Simulation summary

At the DFT-r2SCAN level, BaZr2GeO [P4/nmm, no. 129] shows a unit cell volume of 208.6 Å³ and a number of formula units Z of 2.
At the DFT-r2SCAN level, Sc3CuN [Pm-3m, no. 221] shows a unit cell volume (Z = 1) of 83.15 Å³.
At the DFT-r2SCAN level, Zn3S2Se [P-3m1, no. 164] shows a unit cell volume (6 atoms) of 102.3 Å³.
According to DFT-r2SCAN, MgCr6Ge6 [Amm2] has a unit cell volume (Z = 2) of 401.2 Å³.
At the DFT-r2SCAN level, AuGaTe2 [I-42d] shows a unit cell volume of 481.3 Å³ and a number of atoms in the cell of 16.
According to DFT-r2SCAN, BeTl2SiTe4 [I-42m, no. 121] has a unit cell volume (Z = 2) of 483.7 Å³.
According to PET-OMat-S (machine-learned potential), dititanium nitride [Pmmn, no. 59] has a unit cell volume of 75.53 Å³ and a number of formula units Z of 2.
At the DFT-PBE level, InBP2 [R3m, no. 160] shows a unit cell volume (hexagonal axes, 24 atoms) of 444.2 Å³ and a volume per atom of 18.51 Å³.
According to DFT-PBE, Y2Hf4Mo9Re3 [P-3m1, no. 164] has a unit cell volume (18 atoms) of 331.9 Å³.
According to DFT (LDA), InNiBr3 [Pnma, no. 62] has a unit cell volume of 471.9 Å³ and a number of formula units Z of 4.
According to DFT-r2SCAN, silicon dioxide [I4/m, no. 87] has a unit cell volume (24 atoms) of 225.5 Å³.
According to DFT-r2SCAN, NbMoCSi [Pmm2, no. 25] has a unit cell volume of 105.5 Å³, a number of formula units Z of 2 and a volume per atom of 13.19 Å³.
According to DFT-r2SCAN, Rb2TlInF6 [R-3, no. 148] has a unit cell volume (hexagonal axes, Z = 3) of 594.9 Å³.
At the DFT-r2SCAN level, LaAuTe2 [Pbcm, no. 57] shows a unit cell volume of 479.0 Å³ and a number of formula units Z of 4.
At the BLYP+D3 level, antimony triselenide [Pnma, no. 62] shows a unit cell volume (Z = 4) of 611.5 Å³.
According to DFT-HSE06, CdHg3Te4 [I-42m, no. 121] has a unit cell volume of 564.2 Å³, a number of formula units Z of 2 and a volume per atom of 35.26 Å³.